Computed values

Crystal, Space group, System, Method, Remark, Result, expt.
monoclinic HfO2, -, Si_{Hf}–O_{i} pair, r2SCAN, some electrons of Si_Hf–O_i(-4) may be the host's own; Si_Hf–O_i(-4) may not be converged, (-4/-2) CTL above the VBM 4.61 eV, -
orthorhombic Na2PdO2, Immm, V_{O}, r²SCAN with HSE06 band edges, -, (-1/0) CTL above the VBM 2.34 eV; (-1/0) CTL below the CBM 0.77 eV, -
orthorhombic (H3O)LiSO4, Pna21, "V_{O}, Wyckoff position 4a (0.01, 0.3, 0.47)", HSE06, further charges may be stable, (0/+2) CTL above the VBM 2.97 eV; (0/+2) CTL below the CBM 4.72 eV, -
rhombohedral KLaS2, R-3m, V_{S}, HSE06, further charges may be stable, (+1/+2) CTL above the VBM 2.21 eV; (+1/+2) CTL below the CBM 1.27 eV; (0/+1) CTL above the VBM 3.26 eV; (0/+1) CTL below the CBM 0.22 eV, -
orthorhombic AuAsS, Pca21, Cl_{S}, DD-RSH-CAM, -, (-1/+1) CTL above the VBM 0.48 eV; (-1/+1) CTL below the CBM 0.27 eV, -
alpha-quartz SiO2, P3221, C on O's site next to Zr on Si's site, r2SCAN, C_O–Zr_Si(+3) has rearranged away from the named sites; C_O–Zr_Si(+3) may not be converged; C_O–Zr_Si(+2) may not be converged, (+2/+3) CTL above the VBM 0.25 eV, -
alpha-P3N5, C2/c, Cu_{i}, r²SCAN with HSE06 band edges, -, (+1/+2) CTL above the VBM 0.23 eV; (+1/+2) CTL below the CBM 4.83 eV; (-1/+1) CTL above the VBM 2.87 eV; (-1/+1) CTL below the CBM 2.18 eV, -
tetragonal Hg2CdZnS4, I-42m, V_{Zn}, HSE06, -, (+2/+4) CTL above the VBM 0.41 eV; (+2/+4) CTL below the CBM 0.95 eV; (0/+2) CTL above the VBM 0.67 eV; (0/+2) CTL below the CBM 0.69 eV; (-2/0) CTL above the VBM 0.90 eV; (-2/0) CTL below the CBM 0.47 eV, -
hexagonal La3MgAlS7, P63, V_{Mg}, HSE06, -, (-2/0) CTL above the VBM 0.76 eV; (-2/0) CTL below the CBM 2.61 eV, -
Ba2CaTeO6, Fm-3m, O vacancy, DD-RSH-CAM, further charges may be stable, (+1/+2) CTL above the VBM 3.34 eV; (+1/+2) CTL below the CBM 3.55 eV; (0/+1) CTL above the VBM 3.51 eV; (0/+1) CTL below the CBM 3.38 eV, -
α-Al2O3, -, Mg_{Al}–Cu_{i} pair, HSE06, Mg_Al–Cu_i(+2) can rearrange into a lower defect; Mg_Al–Cu_i can rearrange into a lower defect, (+1/+2) CTL above the VBM 1.22 eV; (+1/+2) CTL below the CBM 6.89 eV, -
cubic Zn3BeTe4, P-43m, Zn_{Te}, r²SCAN+rVV10 with HSE06 band edges, -, (-2/-1) CTL above the VBM 1.85 eV; (-2/-1) CTL below the CBM 0.92 eV, -
orthorhombic Sr3AlAs3, Cmce, "Li_{Sr}, Wyck. 8f, x/a = 0, y/b = 0.17, z/c = 0.15", r²SCAN+rVV10 with HSE06 band edges, further charges may be stable, (-1/0) CTL above the VBM 0.29 eV; (-1/0) CTL below the CBM 1.29 eV, -
Zn5SeS4, I-4m2, "S vacancy, site 4f at 0 0.5 0.65", r²SCAN with HSE06 band edges, -, (0/+2) CTL above the VBM 1.50 eV; (0/+2) CTL below the CBM 1.55 eV; (-1/0) CTL above the VBM 2.66 eV; (-1/0) CTL below the CBM 0.39 eV; (-2/-1) CTL above the VBM 2.69 eV; (-2/-1) CTL below the CBM 0.35 eV, -
tetragonal ordered Mg0.5Cd0.5Te, I-42d, H_{i}, r²SCAN+rVV10 with HSE06 band edges, -, (-1/+1) CTL above the VBM 1.19 eV; (-1/+1) CTL below the CBM 1.26 eV, -
bulk Janus 3R-MoSeS, -, N_{Se}, r²SCAN+rVV10 with HSE06 band edges, -, (-1/0) CTL above the VBM 0.08 eV; (-1/0) CTL below the CBM 1.30 eV, -
tetragonal Hf2RuPdBi2, I-42d, V_{Bi}, r²SCAN with HSE06 band edges, -, (0/+1) CTL above the VBM 0.41 eV; (0/+1) CTL below the CBM 0.15 eV, -
2H-WSe2, -, Co_{i}, HSE06, -, (0/+1) CTL above the VBM 1.25 eV; (0/+1) CTL below the CBM 0.27 eV, -
rhombohedral KTbS2, R-3m, N_{S}, r²SCAN+rVV10 with HSE06 band edges, 4f levels left out, (-1/0) CTL above the VBM 0.86 eV; (-1/0) CTL below the CBM 2.33 eV, -
tetragonal TbBi2O4Br, P4/mmm, V_{Tb}, r²SCAN with HSE06 band edges, further charges may be stable; 4f levels left out, (-2/+1) CTL above the VBM 0.60 eV; (-2/+1) CTL below the CBM 1.67 eV; (-3/-2) CTL above the VBM 0.94 eV; (-3/-2) CTL below the CBM 1.34 eV, -
Ba2ZnN2, I4/mmm, interstitial Ba, r²SCAN with HSE06 band edges, further charges may be stable, (+1/+2) CTL above the VBM 1.23 eV; (+1/+2) CTL below the CBM 0.05 eV; (0/+1) CTL above the VBM 1.26 eV; (0/+1) CTL below the CBM 0.01 eV, -
rhombohedral ordered Mg0.5Cd0.5O, R3m, In_{Cd}, r²SCAN with HSE06 band edges, -, (0/+1) CTL above the VBM 2.12 eV; (0/+1) CTL below the CBM 0.06 eV, -
orthorhombic Ra2In2O5, Ima2, V_{Ra}, r²SCAN with HSE06 band edges, -, (-2/-1) CTL above the VBM 0.69 eV; (-2/-1) CTL below the CBM 1.20 eV, -
wurtzite ZnO, P63mc, Cu on Zn's site, HSE06, at or just beyond a band edge in HSE06, (-1/0) CTL above the VBM 2.79 eV; (-1/0) CTL below the CBM -0.26 eV, "ZnO (P63mc): defect level below the conduction band = 0.16 eV (for Cu, acceptor (0/-), Cu on Zn site, variable-temperature Hall effect), defect level below the conduction band = 0.2 eV (for Cu, acceptor, 0/- level, Cu on Zn site, approximate)"
monoclinic Al2Si2O7, C2/c, Mg_{Al}, DD-RSH-CAM, further charges may be stable, (-1/0) CTL above the VBM 3.26 eV; (-1/0) CTL below the CBM 6.43 eV, -
akimotoite (MgSiO3), R-3, Al_{Si}, HSE06, further charges may be stable, (-1/0) CTL above the VBM 0.98 eV; (-1/0) CTL below the CBM 7.16 eV, -
a-Nb28.57O71.43, -, "B_{i}, site-to-site average", r2SCAN, the same calculation in HSE06 failed its lab check; a learned potential made the glass, (+2/+3) CTL above the VBM 2.94 eV; (+1/+2) CTL above the VBM 2.97 eV; (+1/+3) CTL above the VBM 2.96 eV, -
monoclinic Ca3Si8P14, P21/c, "N_{P}, crystallographic site 4e, x/a = 0.42, y/b = 0.68, z/c = 0.72", r²SCAN with HSE06 band edges, -, (-2/0) CTL above the VBM 1.49 eV; (-2/0) CTL below the CBM 0.04 eV, -
bismuthinite (Bi2S3), Pnma, "S vacancy, site 4c at 0.21 0.25 0.31", HSE06, further charges may be stable, (0/+2) CTL above the VBM 1.59 eV; (0/+2) CTL below the CBM 0.39 eV, -
a-Al25Si12.5O62.5, -, "C_{O}, site-to-site average", HSE06, this method failed its lab check; a learned potential made the glass; HSE06 spreads holes too much in silica, (-1/+2) CTL above the VBM 2.84 eV; (-1/+2) CTL below the CBM 2.90 eV, -
cubic ZnBe3Te4, P-43m, Zn_{Te}, HSE06, -, (+1/+2) CTL above the VBM 0.61 eV; (+1/+2) CTL below the CBM 2.10 eV; (0/+1) CTL above the VBM 1.26 eV; (0/+1) CTL below the CBM 1.46 eV; (-1/0) CTL above the VBM 1.56 eV; (-1/0) CTL below the CBM 1.15 eV, -
tetragonal rutile SnO2, -, Ca_{Sn}, r2SCAN, -, (-1/0) CTL above the VBM 0.08 eV; (-2/-1) CTL above the VBM 0.51 eV, -